* C₉H₁₅NO₇ (#9): r2SCAN+rVV10 unit-cell volume (Z = 4) 1044 Å³
* KFe(SeO₄)₂ (#148): r2SCAN+U unit cell volume (hexagonal axes, Z = 3) 525.2 Å³, volume per atom 14.59 Å³
* Mn₄Zn₃GaSi₄ (#38): DFT (r2SCAN) conventional cell volume (Z = 2) 332.2 Å³, volume per atom 13.84 Å³
* NbNi6Ga (P4/mmm): DFT (PBEsol) volume of the conventional unit cell 91.40 Å³, number of formula units Z 1
* BSiSbN₄ (#146): DFT (PBEsol) volume of the conventional unit cell (hexagonal axes) 307.7 Å³, number of formula units Z 3, volume per atom 14.65 Å³
* BaCrO₄ (#62): DFT (r2SCAN) unit cell volume 369.8 Å³, number of formula units Z 4, volume per atom 15.41 Å³
* ordered Hf₀.₁₂₅Zr₀.₈₇₅C (#12): DFT (PBE) unit-cell volume 417.1 Å³, number of atoms in the cell 32
* Gd₃Co₄Ge₄ (#71): DFT (r2SCAN) volume of the conventional unit cell (Z = 2) 383.0 Å³
* Cu2O (P42/mnm): DFT (r2SCAN) unit cell volume (Z = 2) 67.90 Å³
* Ag₃SF₂ (#71): DFT (r2SCAN) volume of the conventional unit cell (12 atoms) 190.7 Å³
* In₃SbS₄ (#31): r2SCAN+rVV10 cell volume (32 atoms) 817.0 Å³, volume per atom 25.53 Å³
* α-Sn (#227): DFT (r2SCAN) unit cell volume (8 atoms) 283.0 Å³
* TiPdIn₂ (#123): DFT (r2SCAN) unit cell volume (Z = 1) 73.24 Å³
* PtOF₂ (#11): r2SCAN+D4 volume of the conventional unit cell (Z = 2) 100.8 Å³, volume per atom 12.60 Å³
* W₂Mo₂NbCrC₆ (#8): SevenNet-l3i5 (machine-learned potential) unit cell volume 247.4 Å³, number of atoms in the cell 24
* beta-Ge₃N₄ (#176): LAK conventional cell volume (Z = 2) 177.8 Å³, volume per atom 12.70 Å³